crystal; space group; system; theory; remark; result
CaMg2N2; P-3m1; N vacancy; r2SCAN with HSE06 band edges; -; "0–0 transition energy for electron capture starting from charge state +2 2.35 eV; relaxation energy for electron capture in charge state +2 0.64 eV; mean energy of the phonons coupled to electron capture by a center of charge +2 51 meV; lower-bound Huang-Rhys factor for capture of an electron by the defect with charge +2 12.7; classical electron capture barrier for charge state +2 1.14 eV; vertical emission energy for radiative electron capture by the +2 state 1.71 eV"
ordered MnCoIrGa0.5Al0.5; P-4m2, No. 115; -; DFT (r2SCAN); -; "shortest Ir–Al distance 2.56 Å; shortest Mn–Ir distance 2.56 Å; shortest Co–Ga distance 2.57 Å; shortest Mn–Co distance 2.57 Å"
MgSm2Y; P4mm; -; PET-OMat-S (machine-learned potential); -; average volume per atom 30.8 Å3/atom
tetradymite (Bi2STe2); -; lead substitutional on bismuth (Pb_Bi); hybrid DFT (HSE06); -; "(0/-) defect level above the top of the valence band 0.00 eV; (0/-) defect level below the bottom of the conduction band 0.78 eV"
Ac2K3S6Sc; C2/m, No. 12; -; r2SCAN+rVV10; -; "EFG V_zz (Sc) -0.26 ×10²¹ V/m²; (V_xx − V_yy)/V_zz at the Sc site 0.40; absolute value of eQV_zz/h at the scandium nucleus 1.36 MHz; position of the highest-frequency peak in the scandium NQR spectrum 0.287 MHz; EFG V_zz (Ac) 17.9 ×10²¹ V/m²; (V_xx − V_yy)/V_zz at the Ac site 0.03"
h-BN; -; beryllium substitutional on boron (Be_B); hybrid DFT (HSE06); -; "total magnetisation (charge state 0) 1 μ_B; total magnetisation (charge state -1) 0 μ_B"
BiSbSnTe4; P2/m, No. 10; -; r2SCAN+rVV10; -; "cell length a 7.592 Å; lattice parameter b 4.370 Å; cell length c 14.30 Å; crystallographic density D_x 6.822 g/cm^3; average nearest-neighbor distance 3.061 Å; ∠(a, c) of the conventional cell 100.1 deg"
Co4MnS8; C2/m; -; DFT (r2SCAN); metallic, and in good metals electrons carry most of the heat; "Pugh ratio (K/G) 1.59; P-wave velocity V_P 5.41 km/s; shear wave velocity 3.16 km/s; v_m 3.51 km/s; characteristic Debye temperature Θ 418 K; minimum lattice thermal conductivity 1.0 W/m-K"
DyMnSi; Pnma, No. 62; -; DFT (r2SCAN); -; E_form -0.67 eV per atom
CaGeMg3N4; Cm, No. 8; vacant germanium site (Va_Ge), equilibrated with the crystal's decomposition phases; r2SCAN with HSE06 band edges; -; "formation energy (charge +2, Fermi level at VBM) 2.24 eV; formation energy (charge +1, Fermi level at VBM) 3.22 eV; formation energy (charge 0, Fermi level at VBM) 4.13 eV; formation energy (charge -1, Fermi level at VBM) 6.20 eV; formation energy (charge -3, Fermi level at VBM) 9.14 eV; formation energy (charge -4, Fermi level at VBM) 11.33 eV"
Co4Pt; Imma; -; r2SCAN + spin-orbit coupling; -; spin magnetization 1.58 T
As2SeTe2; R-3m, No. 166; temperature: 900, bands: hse06, carriers: electrons, doping: 19; strained cells' levels (r2SCAN, without spin-orbit coupling); -; CBM deformation potential E_def 4.5 eV
Zr5InB8Bi; P3m1; -; r2SCAN+rVV10; -; incompressibility 130 GPa
VMo2Cr6; C2/m; -; DFT (r2SCAN); -; "EFG V_zz (V) 1.29 ×10²¹ V/m²; (V_xx − V_yy)/V_zz at the V site 0.31; absolute value of eQV_zz/h at the vanadium nucleus 1.62 MHz; position of the highest-frequency peak in the vanadium NQR spectrum 0.343 MHz; EFG V_zz (Mo) -1.49 ×10²¹ V/m²; (V_xx − V_yy)/V_zz at the Mo site 0.43"
Ba3Pd2Sb3; Cmcm, No. 63; -; r2SCAN+rVV10; -; (ρλ)_max (worst transport axis) 57.2 ×10⁻¹⁶ Ω m²
HfSiV; P4/nmm, No. 129; -; DFT (r2SCAN); -; net spin moment 0.00 Bohr magnetons per atom
cubic AgBr (100)/orthorhombic BaNb2O6 (021), lattice match 2; -; -; r2SCAN+rVV10; -; "ideal work of separation 0.515 J m-2; shortest nearest-neighbour distance across the interface 2.29 Å; interface dipole potential step ΔV 0.278 eV"
ordered Hf0.5Zr0.5AsSe; Imm2, No. 44; -; hybrid DFT (HSE06); -; calculated VBM–CBM gap 0.00 eV
F8Sb2Zn; C2/m, No. 12; -; r2SCAN+rVV10; -; calculated VBM–CBM gap 4.79 eV
BaCa2Y6O12; P-6; -; PBE0; -; net spin moment 0.00 Bohr magnetons per atom
B3Ca4N6Na; Im-3m, No. 229; -; DFT (r2SCAN); -; "crystallographic density D_x 2.65 g/cm^3; energy relative to the most stable decomposition products -17 meV per atom; E_coh 5.33 eV per atom"
RbK2O(NO2); I4cm; -; DFT (r2SCAN); -; average volume per atom 20.3 Å3/atom
CeFeSi2; P-1, No. 2; -; DFT (r2SCAN); -; density of electronic states at ε_F 0.67 per eV per atom
Rh2Ga2Ge; P-3m1; -; hybrid DFT (HSE06); -; min. optical phonon freq. at Γ (imag. as negative) 122.5 cm^-1
Ga2MgPt3; P6/mmm, No. 191; -; DFT (r2SCAN); -; "hyperbolic spectral bandwidth Δ(ħω) 0.00 eV; average interband ε₂ between 800 and 2500 nm 27"
P3Sc2Y; Immm, No. 71; -; DFT (r2SCAN); -; "reflectance at 450 nm 38 %; reflectance at 550 nm 39 %; reflectance at 633 nm 40 %; reflectance at 650 nm 41 %"
BeHg3Te4; P-43m, No. 215; -; SOGGA; -; average volume per atom 30.6 Å3/atom
Mg2O8Rh3; C2/m, No. 12; -; DFT (r2SCAN); -; incompressibility 134 GPa
YCuAl; P-62m; -; DFT (r2SCAN); -; net spin moment 0.00 Bohr magnetons per atom
F7Sb2; P2_1/m, No. 11; (101) facet, outermost layer F, subsurface 3 F, from the bulk band edges; hybrid DFT (HSE06); -; valence band maximum below the vacuum level 9.05 eV
Ir2Ti3Zn2; Cmmm, No. 65; -; DFT (r2SCAN); -; "G 50.2 GPa; Young's modulus 137 GPa; Poisson's ratio ν 0.37; crystallographic density D_x 10.5 g/cm^3; B 169 GPa; universal anisotropic index 6.1"
B2 PrHg (110)/rhombohedral MgTiO3 (01-12); -; -; r2SCAN+rVV10; this method failed a lab check: work of separation; ideal work of separation 1.31 J m-2